At the r²SCAN shifted to the HSE06 gap level, GaNa3H6 (space group Cmc2_1) shows a photon energy at which the direct absorption coefficient reaches 1 μm⁻¹ of 4.16 eV, a computed absorption onset energy minus bandgap of 0.64 eV, a photon energy at which the direct absorption coefficient reaches 10 μm⁻¹ of 5.00 eV, a direct contribution to the absorption coefficient at 589 nm of 0.00 per μm and a photovoltaic efficiency limit of a 0.5 μm film from direct optical transitions of 0.1 %.

According to r²SCAN, a-Ge17Se83 (remark: a learned potential made the glass) has a dielectric constant κ (static) of 7.441.

According to r²SCAN+rVV10, Y2Sb (space group I4/mmm) has an intraband plasma frequency of 2.79 eV, a √⟨v_F²⟩ of 3.15 ×10⁵ m/s, a product of resistivity and mean free path of 22.1 ×10⁻¹⁶ Ω m², a lowest Drude plasma frequency of 2.19 eV, a largest intraband plasma frequency of 3.05 eV and a resistivity scaling figure of merit ρλ for the best axis of 19.6 ×10⁻¹⁶ Ω m².

According to r²SCAN, In4Zr5 (space group P6_3/mcm) has an electronic DOS at the Fermi energy of 0.78 per eV per atom.

At the r²SCAN+rVV10 level, Cd(0001) on GaN(10−10) (wurtzite structure) (remark: this method failed its lab check) shows an ideal work of separation of 1.07 J m⁻², a metal–substrate work of adhesion Wa (not exceeding 2σ_metal) of 0.92 J m⁻² and a Young contact angle θY of 0 deg.

At the r²SCAN+rVV10 level, C11H16O6 (space group P2_1) shows an energy above hull (E_hull) of 193 meV atom⁻¹, an energy of cohesion of 4.65 eV/atom and a theoretical density of 1.37 g/cc.

According to r²SCAN+rVV10, MoCrS4 (space group P-6m2) (for T = 300 K) has an a-axis lattice thermal conductivity of a single 100 nm grain of 36 W/m·K, a lattice thermal conductivity κL of an individual 100 nm crystallite along the b axis of 36 W/m·K and an intragranular κ_lat along the c axis (grain size 100 nm) of 0.70 W/m·K.

At the PBEsol level, ZnPb3SeTe3 (space group Cm) (in the unit cell of Cd3ZnSeTe3) (remark: without LO-TO splitting) shows a top zone-centre optical mode of 232 cm^-1.

At the r²SCAN+rVV10 level, Cs2N3Br (space group P4/mbm) shows an electric field gradient Vzz at Cs of -0.46 ×10²¹ V/m², an asymmetry parameter η of the Cs EFG tensor of 0.00, a size of the Cs NMR quadrupolar coupling CQ of 0.038 MHz, a highest ν_NQR(Cs) of 0.008 MHz, an electric field gradient Vzz at Br of 0.59 ×10²¹ V/m² and an asymmetry parameter η of the Br EFG tensor of 0.15.

At the r²SCAN level, a (10-10)-oriented surface of InIrTb (space group P-62m) (terminated by Tb over Ir) shows a Tb surface-atom displacement along the outward normal, referenced to the slab center of -0.21 Å.

At the r²SCAN level, TlP5 (space group Pmc21) shows an electron DOS effective mass of 1.4 m_e, an effective density of states in the conduction band at room temperature of 4.2e+19 cm^-3, a CB1–CB2 separation of 0.25 eV, a hole effective mass of 1.5 m_e, a density-of-states mass md* for holes of 2.7 m_e and a 300 K effective density of valence-band states NV of 1.1e+20 cm^-3.

According to PBEsol, WNb2C3 (space group Cm) has an average DOS within approximately ±0.2 eV of the Fermi level of 0.632 states/eV per atom, a VRH shear modulus G of 165.2 GPa, a VRH-averaged elastic modulus E of 423.1 GPa, a free-carrier plasma energy averaged over all directions of 4.465 eV, a direction-averaged resistivity scaling figure of merit (ρ0λ) of 9.703 10⁻¹⁶ Ω m² and a Poisson's ratio νH in the Hill approximation of 0.280.

At the r²SCAN+rVV10 level, EuPb2S3 (space group P-3m1) shows an optical absorption per unit volume of a small spherical particle in water between 400 and 700 nm of 2.6 μm²/μm³ and an optical absorption per unit volume of a small spherical particle in water between 700 and 1350 nm of 2.7 μm²/μm³.

At the HSE06 + spin-orbit coupling level, electrons as charge carriers in CdBa2As2 (space group Cmc2_1) shows a (S²σ/τ)_max at room temperature subject to abs(S) ≥ 100 μV/K of 1.6 ×10¹⁰ W/(m K² s), a (S²σ/τ)_max at T = 600 K subject to abs(S) ≥ 100 μV/K of 4.4 ×10¹⁰ W/(m K² s) and a (S²σ/τ)_max at T = 900 K subject to abs(S) ≥ 100 μV/K of 11 ×10¹⁰ W/(m K² s).

At the PET-OMAD-S (machine-learned potential) level, rock-salt AlP (space group Fm-3m) shows an average volume per atom of 16 Å³ per atom.

At the r²SCAN level, a neutral missing Hf atom in AlGa3Hf2 (space group Cmmm) shows a change in net magnetic moment per vacancy of 0.00 μB.